Simulation summary

Formula; Method; Interlayer sliding stiffness [GPa/nm]; Vertical gap between the layers' outermost atomic centres [Å]
bilayer Fe3S4; r2SCAN+rVV10; 10.0; 3.12